First-principles data

ZnGa$_{2}$GeN$_{4}$ (Pm) by DFT (r2SCAN) → lowest zone-centre optic mode frequency (negative when imaginary) 127.9 1/cm, average electronic part of the relative permittivity 5.645, orientationally averaged refractive index in the long-wavelength limit 2.376
SnSO4 (Pnma), holes by HSE06 with spin–orbit coupling → Seebeck coefficient α for a doping density of 1e+18/cm³ at 900 K 766 μV K⁻¹, Seebeck coefficient α for a doping density of 1e+19/cm³ at 900 K 568 μV K⁻¹, Seebeck coefficient α for a doping density of 1e+20/cm³ at 900 K 370 μV K⁻¹, Seebeck coefficient α for a doping density of 1e+21/cm³ at 900 K 178 μV K⁻¹
Sc$_{6}$MnIr$_{5}$ (Cmmm) by DFT (r2SCAN) → mass per unit volume 10.5 g cm⁻³
Ca$_{4}$MgIn (C2/m) by DFT (r2SCAN) → interband part of Im ε(ω) at a photon energy of 0.5 eV 70, interband part of Im ε(ω) at a photon energy of 0.75 eV 48, interband part of Im ε(ω) at a photon energy of 1 eV 29, interband part of Im ε(ω) at a photon energy of 1.25 eV 19, interband part of Im ε(ω) at a photon energy of 1.5 eV 13, interband part of Im ε(ω) at a photon energy of 2 eV 4.8
PdPt$_{6}$Al (P4/mmm) by DFT (r2SCAN) → density of electronic states at ε$_{F}$ 0.89 per eV per atom
Ca$_{3}$Au$_{8}$Bi (R3m) by DFT (r2SCAN) → reflectivity for light of wavelength 450 nm 55 %, reflectivity for light of wavelength 550 nm 56 %, reflectivity for light of wavelength 633 nm 63 %, reflectivity for light of wavelength 650 nm 63 %
La$_{2}$Y$_{3}$Ga$_{4}$ (P2$_{1}$/c) by DFT (r2SCAN) → 4s-projected electron count per Ga site in the occupied bands 1.2, normalized first moment of the occupied Ga 4s projected density of states about E$_{F}$ -5.80 eV, 4p-projected electron count per Ga site in the occupied bands 2.4, normalized first moment of the occupied Ga 4p projected density of states about E$_{F}$ -1.21 eV
Ti$_{2}$Ga (Cmcm) by DFT (PBEsol) → lowest zone-centre optic mode frequency (negative when imaginary) 91.35 1/cm
Rb$_{2}$(O$_{2}$)Br$_{2}$ (P-3m1) by r2SCAN+rVV10 → effective mass of electrons 32.00 m₀
GaAlB$_{2}$As$_{4}$ (Amm2) by DD-r2SCANH → calculated largest eigenvalue gap in the neighborhood of the Fermi level 1.279 eV, calculated energy gap between occupied and unoccupied states 1.279 eV
strontium manganese pyrophosphate (P2$_{1}$/c), at 300 K by r2SCAN+U → κ$_{L}$,a 2.4 W m-1 K-1, lattice thermal conductivity κ$_{l}$ in the b direction 2.2 W m-1 K-1, c-axis lattice thermal conductivity 1.8 W m-1 K-1
Hg$_{2}$SbBr (Pmma) by r2SCAN+rVV10 → Br quadrupolar coupling constant C$_{Q}$ (absolute value) 133 MHz, highest Br NQR frequency 66.5 MHz
Hf$_{4}$N (Pm-3m), -2.25% uniaxial strain along [001] by hybrid DFT (HSE06) → lowest zone-centre optic mode frequency (negative when imaginary) 81.41 1/cm
β-sodium disulfide by hybrid DFT (HSE06) → calculated bandgap energy 2.3 eV
SrLaI4 (C2/c) by r2SCAN with spin–orbit coupling (remark: The undoped crystal's own electrons and holes change the coefficient by 10 μV/K or more up to 10²⁰ per cm³ at 300 K, up to 10²⁰ at 600 K and up to 10²⁰ at 900 K, and the second set's often at heavier doping and lower temperature too. Those values hang on the overlap, and on giving electrons and holes the same relaxation time. r2SCAN can close a real gap) → 600 K thermoelectric power (TEP) without doping 13 μV K⁻¹, 900 K thermoelectric power (TEP) without doping 17 μV K⁻¹
NaRaIrH$_{6}$ (F-43m) by DFT (r2SCAN) → effective mass of electrons 0.71 m₀
Ga$_{3}$SiCN$_{3}$ (Pm) by DFT (r2SCAN) → refractive index n$_{b}$ (E ∥ b) 2.351, n for E ∥ (θ = 1° from z, φ = 0° from x) 2.361, n for E ∥ (θ = 89° from z, φ = 180° from x) 2.397
Se2S (C2) by r2SCAN+D3(BJ) (remark: doubtful: two programs disagree under rev-vdW-DF2) → a-axis lattice constant 7.330 Å, unit-cell edge length b 4.470 Å
amorphous Fe53Co31B16 by DFT (r2SCAN) (remark: a learned potential made the glass) → harmonic heat capacity at 500 K 0.479 J/(g K), harmonic heat capacity at 600 K 0.486 J/(g K)
Ti5NbIn2 (I4/mmm) by DFT (r2SCAN) → In quadrupolar coupling constant C$_{Q}$ (absolute value) 171 MHz, highest In NQR frequency 28.5 MHz
LaCuPCl (R-3m) by r2SCAN+rVV10 → in-plane (ab) hole effective mass 2.5 m₀, hole mass parallel to the c-axis 49 m₀
Sr$_{2}$VMoO$_{6}$ (I4/mmm) by r2SCAN+U → zz component of the Sr electric-field-gradient tensor in its principal axis system -2.14 ×10²¹ V/m², η$_{Q}$(Sr) 0.81, Sr quadrupolar coupling constant C$_{Q}$ (absolute value) 15.8 MHz, highest Sr NQR frequency 2.49 MHz, zz component of the V electric-field-gradient tensor in its principal axis system -5.09 ×10²¹ V/m², η$_{Q}$(V) 0.50
RbLiAc$_{2}$O$_{4}$ (Cmcm) by DFT (r2SCAN) → m$_{e}$*[100] 0.39 m₀, c-axis electron effective mass 0.46 m₀, electron effective mass along b 0.58 m₀
BaLaF5 (P4/nmm) by derived from G₀W₀@HSE06 → ΔE$_{g}$ (G₀W₀ − HSE06) 2.09 eV
gallium nitride, bismuth-for-gallium substitution by hybrid DFT (HSE06) (remark: further charges may be stable) → emission FWHM at 300 K for electron capture in charge state +2 0.56 eV
Ir$_{4}$PdAuZn$_{6}$ (I4/mmm) by DFT (r2SCAN) → E$_{form}$ -0.3 eV/atom
Cs$_{2}$KGaSb$_{2}$ (Ibam) by r2SCAN+rVV10 → zz component of the Cs electric-field-gradient tensor in its principal axis system -8.39 ×10²¹ V/m², η$_{Q}$(Cs) 0.41, Cs quadrupolar coupling constant C$_{Q}$ (absolute value) 0.696 MHz, highest Cs NQR frequency 0.146 MHz, zz component of the K electric-field-gradient tensor in its principal axis system 2.63 ×10²¹ V/m², η$_{Q}$(K) 0.88
HfZr$_{2}$C$_{3}$ (P-3m1) by DFT (r2SCAN) → E$_{form}$ -1.0 eV/atom
Cu$_{2}$Ti$_{2}$O$_{5}$ (Cm) by DFT (r2SCAN) → mass per unit volume 4.45 g cm⁻³, E$_{hull}$ (compound itself excluded from the hull) 94 meV atom⁻¹, atomisation energy per atom 5.78 eV/atom
C$_{12}$H$_{6}$F$_{6}$N$_{2}$O (C2/c) by hybrid DFT (HSE06) → calculated direct band gap 4.62 eV, calculated E$_{g}$ (with SOC) 4.58 eV
(010) In$_{3}$Ga$_{2}$P$_{2}$As$_{3}$ surface (Cm), 8.2 Å film by r2SCAN+D3(BJ)-ATM → surface EA 3.8 eV
CeNpSe$_{2}$S (Cmcm) by r2SCAN+rVV10 → shortest Np–S distance 2.74 Å, shortest Ce–S distance 2.82 Å, shortest Np–Se distance 2.92 Å